Task: estimate the WC result for PtAl [Pm-3m, #221] (lattice parameters set to ScPt values) (remark: doubtful).
Answer: Fermi-surface average of v_F 9.677 10⁵ m/s

Q: What does PBEsol give for V3HfN4 [P4/mmm, #123]?
A: The minimum optical phonon frequency ω_min at the Γ point (imaginary modes negative) is -101.7 cm-1.

Task: estimate the r2SCAN result for Na5HP2O8 [Cm, #8].
Answer: electronic dielectric constant 2.19, min ω_opt(Γ) 22 cm-1, highest phonon frequency at Γ with the non-analytical term correction 3434 cm-1 and average frequency ω_avg of the polar lattice vibrations 39 cm-1

Q: What does r2SCAN give for TiKS2 [P6_3/mmc, #194]?
A: The mass density is 2.99 g cm⁻³, the E_coh is 4.45 eV/atom and the total density of states (TDOS) at E_F is 0.29 per eV per atom.

Q: What does a calculation of effective masses (r2SCAN on HSE06's structure, without spin-orbit coupling) give for chalcopyrite CaGeN2?
A: The direction-averaged hole mass is 1.04 m_e, the conduction-band density of states effective mass is 0.32 m_e, the minimum directional electron effective mass is 0.29 m_e, the heaviest principal electron mass is 0.35 m_e, the energy of the next band above the CBM at the same k-point, relative to the CBM is 1.29 eV and the m*_DOS of holes (r2SCAN) is 1.27 m_e.

In experiments on unstrained BN (phase not stated), the band gap is 6.0 eV.
Task: estimate the rev-vdW-DF2 result for boron nitride [Fmm2, #42] (biaxially strained by -1% in the (010) plane).
Answer: computed electronic band gap 3.43 eV

Q: What does r2SCAN give for Tc3La4O12 [R-3, #148]?
A: The cell volume per atom is 12.7 Å³ per atom.

Q: What does PW91 give for a substitutional S impurity at the N site in Zr4C3N [R-3m, #166] (1 of 4 replaced)?
A: The mean density of states in a window of roughly ±0.4 eV centred on E_F is 0.194 states/eV per atom.

When Pd (Fm-3m) is measured, the bulk modulus is 182 GPa (293 K).
Q: What does PBEsol give for fcc palladium?
A: The bulk modulus K is 206 GPa.

Task: estimate the r2SCAN result for Os3YP2 [P6/mmm, #191].
Answer: cell volume per atom 15.8 Å³ per atom

Q: What does r2SCAN+D3(BJ)-ATM give for a neutral Hf vacancy in Hf2SrBaO6 [Cmmm, #65] (relative to the pure elements, supercell of 30 atoms) (remark: doubtful: it includes the strain energy of another functional's geometry)?
A: The energy of formation is 17.86 eV.

Task: estimate the PET-OMAD-S (machine-learned potential) result for Ta3ZrC4 [Pm-3m, #221].
Answer: transverse elastic wave velocity in the polycrystal 3.544 km s⁻¹ and elastic-constant Debye temperature T_D 523.1 K

Q: What does PW91 give for TiZr2N3 [I4/mmm]?
A: The cell volume per atom is 11.5 Å³ per atom.

Task: estimate the r2SCAN result for β-bismuth orthoarsenate (remark: without LO-TO splitting).
Answer: maximum zone-center phonon frequency (no LO-TO splitting) 808 cm-1

As measured, TiAl3 (tI8, I4/mmm) at ambient pressure has a bulk modulus of 105.6 GPa (polycrystal, average of single-crystal constants).
Task: estimate the PBEsol result for D022 titanium trialuminide (under 1.5 GPa).
Answer: bulk modulus K 118 GPa

Q: What does HSE06 give for LiBaP [P63/mmc]?
A: The computed electronic band gap is 1.68 eV.